Computed values

Formula  Symmetry  Theory  Magnetic moment at the W site [μB]
Zr2V3W  R-3m  r2SCAN  -0.03